DFT results

crystal, space group, functional, result
Hf4GeAs7, Pm, r2SCAN meta-GGA, average Bader volume of Hf 13.5 Å^3; average Bader volume of Ge 18.0 Å^3; average Bader volume of As 21.7 Å^3
CuNi₉V₂, P4/mmm, r2SCAN meta-GGA, average Bader volume of V 8.9 Å^3; average Bader volume of Ni 11.2 Å^3; average Bader volume of Cu 10.7 Å^3
CaCrO₇P₂, P-1, r2SCAN+U, average Bader volume of Ca 12.1 Å^3; average Bader volume of Cr 11.6 Å^3; average Bader volume of P 2.8 Å^3; average Bader volume of O 14.5 Å^3
C₂InNb₄Sb, P-6m2, r2SCAN meta-GGA, average Bader volume of Nb 13.9 Å^3; average Bader volume of In 24.1 Å^3; average Bader volume of C 11.8 Å^3; average Bader volume of Sb 23.8 Å^3
AuOZr₂, Cmcm, r2SCAN meta-GGA, average Bader volume of Zr 14.9 Å^3; average Bader volume of Au 23.6 Å^3; average Bader volume of O 10.6 Å^3
F₆ReSn, Fm-3m, r2SCAN meta-GGA, average Bader volume of Sn 20.3 Å^3; average Bader volume of Re 11.8 Å^3; average Bader volume of F 16.8 Å^3
O₃Sc₃Se, R-3, r2SCAN meta-GGA, average Bader volume of Sc 11.6 Å^3; average Bader volume of O 13.7 Å^3; average Bader volume of Se 28.7 Å^3
NiPt₈Ru₂, C2/m, r2SCAN meta-GGA, average Bader volume of Ni 10.1 Å^3; average Bader volume of Ru 13.0 Å^3; average Bader volume of Pt 15.6 Å^3
Ba₃IrO₉Tb₂, P-3m1, r2SCAN meta-GGA, average Bader volume of Ba 23.7 Å^3; average Bader volume of Tb 13.2 Å^3; average Bader volume of Ir 10.4 Å^3; average Bader volume of O 14.0 Å^3
AgCFeY₂, P4/mmm, r2SCAN meta-GGA, average Bader volume of Y 15.7 Å^3; average Bader volume of Fe 17.7 Å^3; average Bader volume of Ag 29.9 Å^3; average Bader volume of C 14.8 Å^3
C₈H₁₂NNaO₁₀, P-1, r2SCAN+rVV10, average Bader volume of Na 8.3 Å^3; average Bader volume of C 8.6 Å^3; average Bader volume of O 17.8 Å^3; average Bader volume of N 7.4 Å^3; average Bader volume of H 2.8 Å^3
MoRh₃Zn₂, P4/mmm, r2SCAN meta-GGA, average Bader volume of Mo 13.3 Å^3; average Bader volume of Rh 16.0 Å^3; average Bader volume of Zn 10.6 Å^3
CaIrO₆Tl₂, P2₁/c, r2SCAN meta-GGA, average Bader volume of Tl 17.7 Å^3; average Bader volume of Ca 11.3 Å^3; average Bader volume of Ir 11.1 Å^3; average Bader volume of O 12.3 Å^3
Ni2RhSn, C2/m, r2SCAN meta-GGA, average Bader volume of Ni 11.7 Å^3; average Bader volume of Rh 16.0 Å^3; average Bader volume of Sn 14.9 Å^3
Ba₄Bi₂O, I4mm, r2SCAN+rVV10, average Bader volume of Ba 30.0 Å^3; average Bader volume of Bi 61.0 Å^3; average Bader volume of O 17.5 Å^3
BCr₁₂P₃, P1, r2SCAN meta-GGA, average Bader volume of Cr 11.4 Å^3; average Bader volume of B 11.5 Å^3; average Bader volume of P 16.3 Å^3